{"compound": "ScRuSn", "space_group": "P4/nmm", "method": "DFT (r2SCAN)", "real part of the dielectric constant at a wavelength of 633 nm": 5.2, "imaginary part of the dielectric function at 633 nm": 14}
{"compound": "Ca3InBi2N", "space_group": "Immm", "method": "r2SCAN+rVV10", "real part of the dielectric constant at a wavelength of 633 nm": 13, "imaginary part of the dielectric function at 633 nm": 6.3}
{"compound": "Mg8PtIn2", "space_group": "Immm", "method": "DFT (r2SCAN)", "real part of the dielectric constant at a wavelength of 633 nm": -16, "imaginary part of the dielectric function at 633 nm": 36}
{"compound": "CaAu3Ga", "space_group": "Pa-3", "method": "DFT (r2SCAN)", "real part of the dielectric constant at a wavelength of 633 nm": -13, "imaginary part of the dielectric function at 633 nm": 23}
{"compound": "Y3Pd2Ag3", "space_group": "P-62m", "method": "DFT (r2SCAN)", "real part of the dielectric constant at a wavelength of 633 nm": -5.4, "imaginary part of the dielectric function at 633 nm": 11}
{"compound": "Y2Ru5Al9", "space_group": "I4/mmm", "method": "DFT (r2SCAN)", "real part of the dielectric constant at a wavelength of 633 nm": 7.9, "imaginary part of the dielectric function at 633 nm": 22}
{"compound": "Hf2TiPt", "space_group": "P4/mmm", "method": "DFT (r2SCAN)", "real part of the dielectric constant at a wavelength of 633 nm": -5.2, "imaginary part of the dielectric function at 633 nm": 25}
{"compound": "CaRh6Sb3As", "space_group": "P-6m2", "method": "DFT (r2SCAN)", "real part of the dielectric constant at a wavelength of 633 nm": 7.1, "imaginary part of the dielectric function at 633 nm": 20}
{"compound": "SrIrAl", "space_group": "Pbcm", "method": "DFT (r2SCAN)", "real part of the dielectric constant at a wavelength of 633 nm": 4.5, "imaginary part of the dielectric function at 633 nm": 18}
{"compound": "AlB2-type CrB2", "space_group": "P6/mmm", "method": "DFT (r2SCAN)", "real part of the dielectric constant at a wavelength of 633 nm": 0.77, "imaginary part of the dielectric function at 633 nm": 24}
{"compound": "LaAu4Ge", "space_group": "Cmcm", "method": "DFT (r2SCAN)", "real part of the dielectric constant at a wavelength of 633 nm": -4.8, "imaginary part of the dielectric function at 633 nm": 19}
{"compound": "Zr2Pd4Zn3", "space_group": "C2/m", "method": "DFT (r2SCAN)", "real part of the dielectric constant at a wavelength of 633 nm": -0.31, "imaginary part of the dielectric function at 633 nm": 19}
{"compound": "CaAgSn", "space_group": "P-6m2", "method": "DFT (r2SCAN)", "real part of the dielectric constant at a wavelength of 633 nm": 8.4, "imaginary part of the dielectric function at 633 nm": 21}
{"compound": "VCr", "space_group": "Pm-3m", "method": "DFT (r2SCAN)", "real part of the dielectric constant at a wavelength of 633 nm": 23, "imaginary part of the dielectric function at 633 nm": 22}
{"compound": "Sc4Pd2Ga", "space_group": "R-3m", "method": "DFT (r2SCAN)", "real part of the dielectric constant at a wavelength of 633 nm": -2.5, "imaginary part of the dielectric function at 633 nm": 12}
{"compound": "Ca2AgZn7", "space_group": "P-4m2", "method": "DFT (r2SCAN)", "real part of the dielectric constant at a wavelength of 633 nm": -20, "imaginary part of the dielectric function at 633 nm": 9.2}